First-principles data

r2SCAN gives orthorhombic W<sub>2</sub>Ir<sub>2</sub>PtB<sub>5</sub> (No. 44) a W-5d N(E<sub>F</sub>) per eV per W atom of 0.61, an Ir-5d N(E<sub>F</sub>) per eV per Ir atom of 0.53, a Pt-5d N(E<sub>F</sub>) per eV per Pt atom of 0.44 and a B-2p N(E<sub>F</sub>) per eV per B atom of 0.084.
r2SCAN+rVV10 gives monoclinic SO<sub>3</sub> (No. 14) a formation energy of -1.16 eV/atom. In the lab, it shows a formation enthalpy of -454.5 kJ/mol (β, 298 K).
MACE-MPA-0 (machine-learned potential) gives trigonal Zn<sub>6</sub>SSe<sub>4</sub>Te (No. 156) (remark: without LO-TO splitting) a maximum zone-center phonon frequency (no LO-TO splitting) of 292 cm-1.
r2SCAN gives triclinic NiSi<sub>3</sub>P<sub>2</sub> (No. 1) (remark: metallic, and in good metals electrons carry most of the heat) a Pugh's ductility index (B/G) of 1.34, a longitudinal sound velocity v<sub>L</sub> of 8.09 km/s, a transverse speed of sound of 4.95 km/s, an average sound velocity of 5.46 km/s, a Debye temperature θ<sub>D</sub> of 650 K and a minimum lattice thermal conductivity of 1.6 W/m-K.
r2SCAN+SOC predicts that YHfCu4Al2 (P-6m2) has a volume of 16.0 Å^3/atom.
r2SCAN+rVV10 with HSE06 band edges predicts that Bi<sub>2</sub>GeTe<sub>4</sub>(0001)/AgScO<sub>2</sub>(01-12) has a valence-band edge of the film above that of the substrate of 0.908 eV and a conduction-band edge of the film above that of the substrate of -2.27 eV.
r2SCAN+U gives MnInGaF6 (P312) a bandgap pressure coefficient α<sub>P</sub> of -146 meV/GPa, a calculated volume deformation potential of the band gap a<sub>V</sub> of 4.83 eV, a volume dependence of the magnetic moment, ∂ln m/∂ln V of 0.00 and a B of 33.0 GPa.
r2SCANh gives TlScCdF6 (P312) (on the lattice of CsScCdF6) a calculated min. direct gap of 6.291 eV.
GW (G₀W₀@r2SCAN) gives NiAl2O4 (Imma) a VBM quasiparticle weight Z of 0.72 and a quasiparticle residue at the bottom of the conduction band of 0.70.
r2SCAN+U gives monoclinic Mn(SO<sub>4</sub>)F (No. 15) an EFG V<sub>zz</sub> (Mn) of -5.98 ×10²¹ V/m², a Mn-site field-gradient asymmetry parameter of 0.70, a Mn quadrupolar coupling constant C<sub>Q</sub> (absolute value) of 47.7 MHz, a max. NQR freq. (Mn) of 13.3 MHz, an EFG V<sub>zz</sub> (S) of -1.73 ×10²¹ V/m² and a S-site field-gradient asymmetry parameter of 0.22.
r2SCAN gives monoclinic Ti<sub>5</sub>Cu<sub>2</sub>Ga<sub>5</sub> (No. 12) a stiffness matrix element C<sub>46</sub> of 0.1 GPa.
r2SCAN gives orthorhombic CsY<sub>2</sub>F<sub>7</sub> (No. 65) a harmonic average of the effective mass of holes over crystal directions of 2.894 m_e.
HSE06 predicts that an interstitial hydrogen atom (H<sub>i</sub>) in hexagonal ordered W<sub>0.5</sub>Mo<sub>0.5</sub>Se<sub>2</sub> (No. 187) has a transition level ε(0/+1) measured from the VBM of 1.25 eV and a transition level ε(0/+1) measured down from the CBM of 0.17 eV.
r2SCAN predicts that orthorhombic MgB<sub>4</sub>O<sub>7</sub> (No. 63) (temperature: 300 K) has a frequency at which the normalised accumulated lattice thermal conductivity for 100 nm crystallites reaches 50% of 179 cm-1 and a frequency at which the normalised accumulated lattice thermal conductivity for 100 nm crystallites reaches 90% of 409 cm-1.
HSE06 predicts that the (100) surface of K2V3O8 (P4bm) (ending in K over O and VO, from the bulk band edges) has an E<sub>vac</sub> − E<sub>CBM</sub> of 3.20 eV.
r2SCAN gives tetragonal MoRu<sub>2</sub>Zn (No. 123) a Mo-4d N(E<sub>F</sub>) per eV per Mo atom of 1.07, a Ru-4d N(E<sub>F</sub>) per eV per Ru atom of 0.58 and a Zn-3d N(E<sub>F</sub>) per eV per Zn atom of 0.018.